MgMnN2 [R-3m] was studied in r²SCAN, where its energy above hull equals 0.0 meV/atom, its cohesive energy equals 4.48 eV/atom and its density equals 4.92 g/cm³.
A Sb-on-Nb substitution in NbMoSe2Te2 [P-6m2] (1 of 4 replaced) was studied in PBEsol (remark: doubtful: it includes the strain energy of another functional's geometry), where its substitution energy equals 3.38 eV.
Within PBEsol, Sc4PAs3 [Cmmm] ([010] axis strained by +3%, remaining dimensions unchanged) is found to have a lowest optical phonon at the zone centre (negative if imaginary) of 110.3 cm⁻¹.
Within r²SCAN, Ca2AlBiO6 [R3] is found to have a density of 5.362 g/cm³, a mean distance to the nearest neighbour of 2.028 Å, a lattice constant a of 5.389 Å, a lattice constant c of 15.23 Å and a mean distance from the Ca site to its first shell of neighbours of 2.334 Å.
K2Ni2USe4 [P-1] was studied in r²SCAN, where its sizes of spin moments (with spin-orbit coupling, Ni) equals 0.93 μB, its sizes of spin moments (with spin-orbit coupling, U) equals 1.91 μB and its net spin moment (with spin-orbit coupling) equals 0.10 μB per formula unit.
Within r²SCAN, Y2PtAuIn4 [Amm2] is found to have an interband ε2 (3 eV) of 14 and an interband ε2 (5 eV) of 6.6.
C16H20CoO10 [P-1] was studied in r2SCAN+rVV10, where its electrons per atom (filled shells, Co 3d) equals 7.2, its band centre from the valence band top (filled shells, Co 3d) equals -1.79 eV, its electrons per atom (filled shells, H 1s) equals 0.6, its band centre from the valence band top (filled shells, H 1s) equals -7.38 eV, its electrons per atom (filled shells, C 2p) equals 2.6 and its band centre from the valence band top (filled shells, C 2p) equals -5.98 eV.
C4H12N6 [P21/c] was studied in r2SCAN+rVV10, where its electrons per atom (filled shells, C 2p) equals 2.7, its band centre from the valence band top (filled shells, C 2p) equals -6.38 eV, its electrons per atom (filled shells, H 1s) equals 0.6, its band centre from the valence band top (filled shells, H 1s) equals -6.05 eV, its electrons per atom (filled shells, N 2p) equals 3.4 and its band centre from the valence band top (filled shells, N 2p) equals -4.52 eV.
Within HSE06+SOC, hole transport in orthorhombic YF3 (remark: The holes are so heavy that they may hop rather than move in bands, which the calculation assumes) is found to have a Seebeck coefficient at 900 K (doping 1e+18 per cm³) of 922 μV/K, a Seebeck coefficient at 900 K (doping 1e+19 per cm³) of 723 μV/K, a Seebeck coefficient at 900 K (doping 1e+20 per cm³) of 525 μV/K and a Seebeck coefficient at 900 K (doping 1e+21 per cm³) of 327 μV/K.
Within r2SCAN+U, MnWO4 [P2/c] (at T = 600 K) is found to have a lattice thermal conductivity (a) of 2.8 W/(m K), a lattice thermal conductivity (b) of 2.0 W/(m K) and a lattice thermal conductivity (c) of 4.0 W/(m K).
Within r²SCAN, TaIr [Pmma] is found to have a mean Bader charge (Ta) of 1.32 e and a mean Bader charge (Ir) of -1.32 e.
HfNiRhPt [Pmmm] was studied in r²SCAN, where its reflectance (450 nm) equals 61 %, its reflectance (550 nm) equals 55 %, its reflectance (633 nm) equals 53 % and its reflectance (650 nm) equals 53 %.